Simulation summary

compound, symmetry, system, functional, lattice thermal conductivity in r2SCAN+U with dispersion forces at 300 K in the best direction [W/(m K)], mean lattice thermal conductivity with one isotope of each element at 300 K by the Boltzmann equation in r2SCAN+U [W/(m K)], share of the heat-carrying phonons' scattering that is by four-phonon collisions at 300 K by the Boltzmann equation in r2SCAN+U [%], free path beyond which half of the heat is carried at 300 K by the Boltzmann equation in r2SCAN+U [nm]
V2O5, No. 11, temperature: 300, r²SCAN+U+rVV10, 9.4, 5.20, 9.0, 15.3